Simulation summary

At the r2SCAN+rVV10 level, MgCdZnS$_3$ (magnesium cadmium zinc sulfide) (Cc) shows a volume of the conventional unit cell of 531.1 Å³ and a number of atoms in the cell of 24.

According to r²SCAN, Sr$_2$Ir$_4$InGe$_3$ (strontium iridium indium germanide) (P$\bar{4}$m2) has a volume of the conventional unit cell (10 atoms) of 194.9 Å³ and a volume per atom of 19.49 Å³.

According to SevenNet-0 (machine-learned potential), Ca$_2$VRh$_3$ intermetallic (R$\bar{3}$m) has a volume of the conventional unit cell (hexagonal axes) of 328.3 Å³ and a number of formula units Z of 3.

According to GGA-PBEsol, Sr$_2$AgLi$_2$NaS$_4$ (Cm) has a volume of the conventional unit cell of 427.8 Å³ and a number of atoms in the cell of 20.

According to rev-vdW-DF2, TlInCl$_6$ (thallium indium chloride) (C2) has a volume of the conventional unit cell (16 atoms) of 436.4 Å³ and a volume per atom of 27.27 Å³.

According to r²SCAN, Zn$_2$NiO$_4$ (zinc nickel oxide) (C2/m) has a volume of the conventional unit cell of 845.0 Å³ and a number of atoms in the cell of 84.

At the r²SCAN level, LaO$_2$ (lanthanum oxide) (P$\bar{1}$) shows a volume of the conventional unit cell of 146.1 Å³ and a number of atoms in the cell of 9.

According to r2SCAN-L, FeB-type HfSi has a volume of the conventional unit cell (8 atoms) of 136.0 Å³.

At the LDA level, Zn$_2$Cl$_3$Br (P3m1) shows a volume of the conventional unit cell (6 atoms) of 122.8 Å³.

At the r²SCAN level, Hf$_6$MnSb$_2$ (hafnium manganese antimonide) (P$\bar{6}$2m) shows a volume of the conventional unit cell (Z = 1) of 188.0 Å³ and a volume per atom of 20.89 Å³.

At the PET-OMat-S (machine-learned potential) level, CoGe (cobalt germanide) (Pnma) shows a volume of the conventional unit cell of 106.5 Å³ and a number of atoms in the cell of 8.

At the r²SCAN level, TiTaAl$_6$ intermetallic (P4/mmm) shows a volume of the conventional unit cell of 125.2 Å³ and a number of formula units Z of 1.